Calculated properties

- melt-quenched amorphous 60.4Al2O3·28.3B2O3·11.3GeO2: r²SCAN+rVV10 (remark: a learned potential made the glass) density 2.936 g/cm³, Young's modulus 116.768 GPa, mean coordination of the cations 4.121, mean bond length 1.712 Å, formation energy -2.901 eV/atom
- amorphous Sb15S64.6Te20.4: a learned potential (remark: the network and its density may be an artifact of the potential) density 3.802 g/cm³, number density 35.226 atoms/nm³
- Gd3Al5O12 garnet: DFT-r2SCAN density 5.98 g/cm³, energy above competing phases -7 meV/atom, cohesive energy 6.72 eV/atom; vs expt.: density = 5.95 g/cm³ (garnet)
- PtSr3N2S2 in No. 14: DFT-r2SCAN density 4.89 g/cm³, energy above competing phases 73 meV/atom, cohesive energy 4.79 eV/atom, states at Fermi level 0.15 per eV per atom
- LiCoBr2Cl in P-1: r²SCAN+U density 3.93 g/cm³
- melt-quenched amorphous 22La2O3·11GeO2·67.1TeO2: r²SCAN+rVV10 (remark: a learned potential made the glass) density 5.53 g/cm³
- CaLaFeVO6 in Pc: r²SCAN+U density 5.49 g/cm³
- SnCoZn2 in No. 194: DFT-PBEsol density 8.344 g/cm³, mean distance to the nearest neighbour 2.464 Å, lattice constant a 4.225 Å, lattice constant c 7.939 Å, mean distance from the Zn site to its 11 nearest neighbours 2.772 Å